Computed values

C10H7Br3N2O in P-1 | r2SCAN+rVV10 | C 2p orbital occupancy per atom: 2.7 | C 2p-band center vs. VBM (occupied states): -5.12 eV | H 1s orbital occupancy per atom: 0.7 | H 1s-band center vs. VBM (occupied states): -5.83 eV | O 2p orbital occupancy per atom: 4.5 | O 2p-band center vs. VBM (occupied states): -2.71 eV
Cd3AsIBr2 in Pm, No. 6 | r2SCAN+rVV10 | E_above_hull: 34 meV atom⁻¹ | energy of cohesion: 2.26 eV per atom | density: 5.11 g/cm^3 | formation energy with SOC: -0.620 eV per atom
NaLiY2Te4 in P2/m, No. 10 | hybrid DFT (HSE06) | calculated band gap: 1.73 eV
Li2SO4·H2O in P2_1, No. 4 | DFT (r2SCAN) | maximum longitudinal piezoelectric coefficient e_33*: 0.81 C m⁻² | highest shear-mode piezoelectric charge coefficient: 13.8 pC/N | maximum longitudinal piezoelectric voltage coefficient g_33*: 198 mV m/N | k²_max (thickness-shear mode): 6.5 % | maximum effective transverse piezoelectric coefficient e_31,f: 0.47 C m⁻²
cubic zirconium oxide sulfide, zirconium vacancy defect | r2SCAN with HSE06 band edges | ZPL energy for electron capture by the -3 charge state: 1.81 eV | reorganization energy for electron capture by the q = -3 defect: 0.59 eV | average vibrational quantum for electron capture by a centre of charge -3: 39 meV | lower-bound estimate of the Huang–Rhys parameter S for electron trapping in charge state -3: 15.1 | classical energy barrier to non-radiative electron capture by the defect in charge state -3: 0.63 eV | free-to-bound emission peak (radiative electron capture, initial q = -3): 1.22 eV
BaCa2P2 in P-3m1, (10-11) surface, ending in Ca over P, from the bulk band edges | hybrid DFT (HSE06) | surface EA: 1.49 eV
beta-gallium sesquioxide in C2/m, No. 12, sulfur-for-oxygen substitution paired with a zirconium-for-gallium substitution | PBE0 | ε(3+/+) − E_v: 1.68 eV
CuSeO3·2H2O in P2_12_12_1, No. 19 | DFT (r2SCAN) | rms displacement u_rms of Se along [100] at T = 298 K: 0.095 Å | Se rms displacement from equilibrium along b, ⟨u_b²⟩^(1/2), at 298 K: 0.091 Å | root-mean-square displacement of selenium along the c axis at 298 K: 0.105 Å | rms displacement u_rms of O along [100] at T = 298 K: 0.121 Å | O rms displacement from equilibrium along b, ⟨u_b²⟩^(1/2), at 298 K: 0.123 Å | root-mean-square displacement of oxygen along the c axis at 298 K: 0.137 Å
ScNpTiO6 in P4_2nm, No. 102 | DFT (r2SCAN) | heat of formation: -3.42 eV per atom
C6H10N3O11P2Tb in C2/c, No. 15 | r2SCAN+rVV10 | elastic constant C44: 13.8 GPa | elastic constant C55: 23.4 GPa | elastic constant C66: 4.9 GPa | elastic constant C15: -18.0 GPa | elastic constant C25: 3.8 GPa | elastic constant C35: -8.6 GPa
Au2ZnGe in Fm-3m | rev-vdW-DF2 | heat of formation: 0.01 eV per atom
Li2TiN2 in P-3m1, on the lattice of Li2HfN2 | GW (G₀W₀@PBE) | calculated band gap: 1.77 eV
Zr4As3P in P-3m1 | DFT (r2SCAN) | electric field gradient V_zz at P: 0.77 ×10²¹ V/m² | EFG asymmetry (P): 0.00
La2Cu2GeSi in P4mm, No. 99 | DFT-PBEsol | heat of formation: -0.61 eV per atom
Pr5Si2O8(SeO3)3F in P-1, No. 2, small electron polaron | DFT (r2SCAN) | E_ST: 1.42 eV | energy level below the conduction band minimum: 3.70 eV | strain energy of the distorted lattice: 2.28 eV
BiMnO(PO4) in P2_1/c, No. 14, at T = 300 K | r2SCAN+U | cubic force at classical thermal amplitudes (% of harmonic): 13 | percentage contribution of four-phonon processes to the scattering of heat-carrying phonons: 13 | Wigner coherence term as a percentage of total κ_L: 23